| Compound | Space group | Case | Theory | Mean atomic volume [Å³/atom] |
|---|---|---|---|---|
| iron palladium platinum oxide (FePdPt₂O₆) | Cmmm | - | r2SCAN+U | 11.2 |
| CsRb2InBrCl3 | Pm | - | r2SCAN+rVV10 | 37.1 |
| intermetallic Sr₂NiPt₃Al₄ | P-4m2 | - | r²SCAN | 19.3 |
| hexagonal Co₂Ge | P6₃/mmc | - | r²SCAN | 11.5 |
| sodium hafnium nitride (NaHf₆N₇) | P-3m1 | - | r2SCAN+rVV10 | 12.0 |
| TaNbSSe3 | P-3m1 | at 8 GPa | rVV10 | 19.8 |
| intermetallic Ta₄Ti₃W | P4/mmm | - | PET-OMAD-S (machine-learned potential) | 16.8 |
| magnesium indium hafnium oxide (MgIn₂HfO₆) | R3 | -4.5% [11-20] uniaxial strain | r²SCAN | 11.9 |
| CsLaSTe | R3m | biaxial ε∥ = -2.4%, (0001) plane | HSE | 36.5 |
| FrBaPSe₄ | P2₁/m | - | r2SCAN+rVV10 | 33.2 |
| lead scandium nitride (PbSc₃N₂) | P6₃/mmc | - | r²SCAN | 15.3 |
| intermetallic CoNiPd₃ | P2₁/m | - | r²SCAN | 13.4 |
| TiPd3In2 | P4/mmm | - | r²SCAN | 16.9 |
| KNiPuBr6 | P-31c | - | r2SCAN+U | 34.5 |
| bismuth tin oxide (Bi₁₂SnO₂₀) | I23 | - | r²SCAN | 16.4 |
| Y₆AsPTe₄ | P2/m | 1/1 superlattice | r²SCAN | 27.4 |
| plutonium oxide (Pu₃O₈) | Cmc2₁ | - | r2SCAN+U | 15.3 |
| MgAu2SiTe4 | I-42m | - | r²SCAN | 30.6 |
| intermetallic PtAl₃ | R-3m | - | SOGGA | 15.4 |
| Ti2.5Sc2.5Ge3 | P63/mcm | random alloy | r²SCAN | 17.9 |
| intermetallic Ac₂AgAu₃ | Pmm2 | - | r²SCAN | 26.5 |
| Hg2ZnBr6 | C2/c | - | r2SCAN+rVV10 | 31.0 |
| Sc₄Ti₄SiGe₃ | I4mm | - | r²SCAN | 18.4 |
| intermetallic PdCuSn | I4mm | - | r²SCAN | 16.1 |